Computed values

Task: estimate the DFT-r2SCAN result for rhombohedral ordered Cd$_{0.8}$Zn$_{0.2}$S (R3m, rhombohedral).
Answer: constant-volume heat capacity at 50 K 16.6 J/(mol K), constant-volume heat capacity at 100 K 29.6 J/(mol K), constant-volume heat capacity at 200 K 42.2 J/(mol K), constant-volume heat capacity at 298 K 46.2 J/(mol K), constant-volume heat capacity at 600 K 48.8 J/(mol K) and constant-volume heat capacity at 1000 K 49.6 J/(mol K)

Task: estimate the PBEsol+DMFT result for the tetragonal CoLaBN(1 0 0) surface (P4/nmm, tetragonal) (d$_{slab}$ = 5.5 Å).
Answer: Sommerfeld constant 4.100 mJ/(mol K²)

Task: estimate the PBEsol+DMFT result for orthorhombic FeCo$_3$ (Pmmn, orthorhombic).
Answer: Sommerfeld constant 48.64 mJ/(mol K²)

Task: estimate the r²SCAN+rVV10 result for InPSe3S (No. 1).
Answer: constant-volume heat capacity at 50 K 53.4 J/(mol K), constant-volume heat capacity at 100 K 90.6 J/(mol K), constant-volume heat capacity at 200 K 123.0 J/(mol K), constant-volume heat capacity at 298 K 135.6 J/(mol K), constant-volume heat capacity at 600 K 145.8 J/(mol K) and constant-volume heat capacity at 1000 K 148.2 J/(mol K)

Q: What does DFT-r2SCAN give for tetragonal RhCoVGe (I-4m2, tetragonal)?
A: The formation energy relative to the convex hull is 89 meV/atom, the energy of cohesion is 5.00 eV atom⁻¹, the DOS at the Fermi level is 0.34 per eV per atom, the bare electronic specific heat coefficient γ is 3.24 mJ/(mol K²) and the density is 9.36 g cm⁻³.

Q: What does PBEsol+DMFT give for the tetragonal TiZr$_2$Si$_2$(1 0 0) surface (P4/mbm, tetragonal) (d$_{slab}$ = 3.4 Å)?
A: The Sommerfeld constant is 26.740 mJ/(mol K²).

Task: estimate the DFT-r2SCAN result for YVFe4 (F-43m).
Answer: formation energy relative to the convex hull 115 meV/atom, energy of cohesion 4.54 eV atom⁻¹, DOS at the Fermi level 0.71 per eV per atom, bare electronic specific heat coefficient γ 10.08 mJ/(mol K²) and density 6.78 g cm⁻³

Q: What does DFT-r2SCAN give for Sc4Pt3Ga (R-3m)?
A: The formation energy relative to the convex hull is 28 meV/atom, the energy of cohesion is 5.65 eV atom⁻¹, the DOS at the Fermi level is 0.52 per eV per atom, the bare electronic specific heat coefficient γ is 9.84 mJ/(mol K²), the density is 9.62 g cm⁻³ and the E$_{form}$ (SOC) is -1.131 eV atom⁻¹.

Q: What does PBEsol+DMFT give for cubic VCsAs$_2$ (Fd-3m, cubic)?
A: The Sommerfeld constant is 5.108 mJ/(mol K²).

Task: estimate the r²SCAN+rVV10 result for monoclinic GeIrS$_3$ (P2$_1$/m, monoclinic).
Answer: formation energy relative to the convex hull 107 meV/atom, energy of cohesion 4.57 eV atom⁻¹, DOS at the Fermi level 0.25 per eV per atom, bare electronic specific heat coefficient γ 2.90 mJ/(mol K²), density 6.40 g cm⁻³ and E$_{form}$ (SOC) -0.394 eV atom⁻¹

Task: estimate the PBEsol+DMFT result for tetragonal Al$_2$PtRu (P4/mmm, tetragonal).
Answer: Sommerfeld constant 1.464 mJ/(mol K²)

Q: What does r²SCAN+U+rVV10 give for AgMnBr6 (No. 12)?
A: The formation energy relative to the convex hull is 127 meV/atom, the DOS at the Fermi level is 0.29 per eV per atom, the bare electronic specific heat coefficient γ is 5.36 mJ/(mol K²) and the density is 4.62 g cm⁻³.

Task: estimate the DFT-r2SCAN result for hexagonal ZrScP (P-62m, hexagonal).
Answer: formation energy relative to the convex hull 18 meV/atom, energy of cohesion 5.56 eV atom⁻¹, DOS at the Fermi level 0.55 per eV per atom, bare electronic specific heat coefficient γ 3.90 mJ/(mol K²) and density 5.08 g cm⁻³

Q: What does r²SCAN+rVV10 give for orthorhombic ScSr$_2$P$_2$ (Ibam, orthorhombic)?
A: The formation energy relative to the convex hull is 93 meV/atom, the energy of cohesion is 4.29 eV atom⁻¹, the DOS at the Fermi level is 0.29 per eV per atom, the bare electronic specific heat coefficient γ is 3.45 mJ/(mol K²) and the density is 3.44 g cm⁻³.

Q: What does DFT-r2SCAN give for trigonal Al$_2$ZnPt$_2$ (P-3m1, trigonal)?
A: The formation energy relative to the convex hull is 20 meV/atom, the energy of cohesion is 4.91 eV atom⁻¹, the DOS at the Fermi level is 0.29 per eV per atom, the bare electronic specific heat coefficient γ is 3.45 mJ/(mol K²), the density is 10.61 g cm⁻³ and the E$_{form}$ (SOC) is -0.880 eV atom⁻¹.

Q: What does DFT-r2SCAN give for Sr2PdAl2 (C2/c)?
A: The formation energy relative to the convex hull is 37 meV/atom, the energy of cohesion is 3.47 eV atom⁻¹, the DOS at the Fermi level is 0.48 per eV per atom, the bare electronic specific heat coefficient γ is 5.70 mJ/(mol K²) and the density is 4.11 g cm⁻³.